DFT (r2SCAN) gives SrLaMnSbO6 (space group Pc) a unit cell volume of 264.0 Å³ and a number of atoms in the cell of 20.
hybrid DFT (HSE06) predicts that Pb2O3 (space group P21/c) has a unit cell volume of 312.2 Å³ and a number of atoms in the cell of 20.
DFT (PBEsol) predicts that RbAgO (space group I4/mmm) has a unit cell volume (Z = 8) of 572.4 Å³.
PBE+D3(BJ) predicts that Sn4S6TeSe (space group Pm) has a unit cell volume of 290.8 Å³, a number of formula units Z of 1 and a volume per atom of 24.23 Å³.
DFT (PBEsol) gives ZrTiAl2 (space group P4/mmm) a unit cell volume of 69.23 Å³, a number of formula units Z of 1 and a volume per atom of 17.31 Å³.
DFT (r2SCAN) predicts that Ta2Nb2C3 (space group R-3m) has a unit cell volume (hexagonal axes) of 260.5 Å³ and a number of formula units Z of 3.
PET-OMat-S (machine-learned potential) gives LuIrSi3 (space group I4mm) a unit cell volume of 168.5 Å³ and a number of atoms in the cell of 10.
DFT (r2SCAN) predicts that CsAuTe (space group Pmma) has a unit cell volume (6 atoms) of 245.9 Å³.
r2SCAN+rVV10 gives La2PdTe3 (space group Pnma) a unit cell volume (Z = 4) of 703.2 Å³.
DFT (PBEsol) predicts that AlScHf2O7 (space group C2) has a unit cell volume of 270.6 Å³ and a number of formula units Z of 2.
DFT (r2SCAN) gives Ho2MgTe4 (space group Fd-3m) a unit cell volume of 1948 Å³ and a number of formula units Z of 8.
DFT (PBEsol) predicts that Ti3Ge (space group Pm-3n) has a unit cell volume of 124.0 Å³ and a number of atoms in the cell of 8.
DFT (PBEsol) gives rock-salt LiH a unit cell volume of 63.05 Å³ and a number of formula units Z of 4.
DFT (LDA) predicts that Ba2Zn (space group Amm2) has a unit cell volume of 231.4 Å³ and a number of atoms in the cell of 6.
DFT (r2SCAN) predicts that BaGeP2S8 (space group C2/m) has a unit cell volume of 570.2 Å³ and a number of atoms in the cell of 24.
r2SCAN+U predicts that V2SiO6 (space group P1) has a unit cell volume (Z = 4) of 389.2 Å³.
r2SCAN+rVV10 predicts that SmTaB4 (space group Pbam) has a unit cell volume of 269.0 Å³ and a number of atoms in the cell of 24.
hybrid DFT (HSE06) predicts that MnIrCu2 (space group I4/mmm) has a unit cell volume of 106.9 Å³, a number of atoms in the cell of 8 and a volume per atom of 13.36 Å³.
DFT (r2SCAN) predicts that LiSn (space group P2/m) has a unit cell volume of 123.4 Å³ and a number of formula units Z of 3.
DFT (PBEsol) predicts that Hf3GaN (space group Cmcm) has a unit cell volume (Z = 4) of 320.6 Å³.
PET-OMAD-S (machine-learned potential) predicts that Sc2YN3 (space group Pmmn) has a unit cell volume of 146.4 Å³ and a number of formula units Z of 2.
DFT (PBEsol) gives Mg2ZnCd2O5 (space group Cm) a unit cell volume of 268.3 Å³, a number of atoms in the cell of 20 and a volume per atom of 13.42 Å³.
DFT (r2SCAN) gives TiVMoIr (space group F-43m) a unit cell volume of 230.8 Å³ and a number of atoms in the cell of 16.
DFT (PBEsol) gives Fe3Co2 (space group Fmmm) a unit cell volume (Z = 4) of 217.3 Å³.
DFT (r2SCAN) predicts that Zn2BeWN4 (space group Pmn21) has a unit cell volume of 175.7 Å³ and a number of formula units Z of 2.
MACE-MPA-0 (machine-learned potential) gives AuO (space group P42/mmc) a unit cell volume of 61.28 Å³ and a number of atoms in the cell of 4.
DFT (PBEsol) predicts that VMoN2 (space group P-3m1) has a unit cell volume of 36.50 Å³ and a number of atoms in the cell of 4.
DFT (r2SCAN) gives BaFe2OSe2 (space group Pmmn) a unit cell volume of 272.3 Å³ and a number of formula units Z of 2.
DFT (r2SCAN) gives Sc4AsS3 (space group I4/mmm) a unit cell volume of 294.7 Å³ and a number of formula units Z of 2.
DFT (PBE) gives YSc2Al2N5 (space group R-3m) a unit cell volume (hexagonal axes, Z = 3) of 327.8 Å³.
DFT (r2SCAN) predicts that LiMgIn2 (space group I-4m2) has a unit cell volume of 174.1 Å³, a number of atoms in the cell of 8 and a volume per atom of 21.76 Å³.
BLYP predicts that Y2PtZn (space group P4/mmm) has a unit cell volume of 90.64 Å³ and a number of formula units Z of 1.